Simulation summary

α-calcium metasilicate (C2/c) by PBE0 (remark: without LO-TO splitting) -> top optical phonon 1178 cm⁻¹
Co3B (Pnma), dilute Ir solute by r2SCAN (remark: it replaces Co) -> heat of solution at saturation 0.02 eV, change of volume 4.4 Å³ per solute atom, solute moment 0.3 μB
SrCu(SeO3)2 (C2/c) by r2SCAN -> highest mode slope 3.1 cm-1/GPa, highest mode Gruneisen parameter 0.17, least Gruneisen parameter of modes from 50 cm-1 0.15, bulk modulus 45 GPa
La2Pd4InSn (P-3m1) by r2SCAN -> field gradient Vzz (La) -6.36 ×10²¹ V/m², field gradient's asymmetry (La) 0.00, quadrupole coupling size (La) 31.7 MHz, highest NQR line (La) 6.78 MHz, field gradient Vzz (In) 19.2 ×10²¹ V/m², field gradient's asymmetry (In) 0.00
XA-type Fe2CoSi by r2SCAN+DMFT at 600 K with a fixed double counting -> magnetic ions' share of the states at the poorer edge of the gap by DMFT, taken as 0 if there is no gap or a wide band sets it 0.00 %
SnAsSe3, sheet, two layers, turned 180°, Se over a deeper Se by rev-vdW-DF2 -> work function 5.32 eV
C11H11NO2 (P21) by r2SCAN + SOC -> valence spin splitting 0.00 meV, conduction spin splitting 0.00 meV
C3H8ON2 (Fdd2) by r2SCAN+rVV10 and r2SCAN -> strongest infrared line 3429 cm-1, strongest infrared line's intensity 1516 km/mol, total infrared intensity 4532 km/mol, highest polar longitudinal frequency 3469 cm-1